Calculated properties

At the r²SCAN level, Mg5MnPt6 (Immm) shows a unit cell volume of 368.9 Å³ and a number of atoms in the cell of 24. At the r²SCAN level, orthorhombic Li2Sr3Ni5N4 (Immm, orthorhombic) shows a unit cell volume (Z = 2) of 458.4 Å³. At the r²SCAN level, monoclinic LaYTa2O8 (C2, monoclinic) shows a unit cell volume (Z = 2) of 313.3 Å³ and a volume per atom of 13.05 Å³. According to r2SCAN+rVV10, triclinic C13H12O2 (P-1, triclinic) has a unit cell volume (Z = 2) of 482.2 Å³.